Computed values

| compound | space group | system | observed | theory | remark | result |
|---|---|---|---|---|---|---|
| Hf2ZrCN2 | P3m1 | - | - | DFT (PBEsol) | doubtful: the k-mesh, or the interpolation on it, may be too coarse | electron-phonon coupling constant λ 0.617 |
| KIrCl2F4 | C2/c | - | - | DFT (r2SCAN) | - | density 4.04 g/cm³; cohesive energy 3.51 eV/atom |
| PbSmO(BO3) | #38 | - | - | DFT (PBEsol) | 4f moments left out | net moment 0.00 μB/atom |
| AuCu3-type lanthanum tristannide | - | - | - | DFT (r2SCAN) | - | density 7.43 g/cm³; energy above competing phases 3 meV/atom; cohesive energy 3.99 eV/atom; states at Fermi level 0.71 per eV per atom |
| Sr4NiHg | #216 | wavelength: 633, thickness: 10 | - | DFT (r2SCAN) | - | yellowness b* 6; chroma C* 8; share of sunlight that a flat surface absorbs 40 %; transmittance of daylight through a film 10 nm thick 36 %; width of the hyperbolic range of photon energy 0.00 eV; contrast of the reflectance between polarisations at 633 nm 0 points |
| vacancy-ordered double perovskite cesium hexabromotitanate | - | - | band gap 1.78 eV (indirect) | G0W0 with the Bethe-Salpeter equation (from r²SCAN) | - | calculated optical gap by G0W0 and the Bethe-Salpeter equation 2.32 eV; energy of the lowest direct exciton by G0W0 and the Bethe-Salpeter equation 2.34 eV; calculated binding energy of the exciton that the optical gap counts 1.35 eV |
| 3R-CaSi2 | R-3m | +2.4% uniaxial strain along [11-20] | - | DFT (PBEsol) | - | electrons' mean free path at 300 K 13.81 nm |
| NbMoGe4 | #123 | - | - | DFT (PBE) | - | volume 16.2 Å³/atom |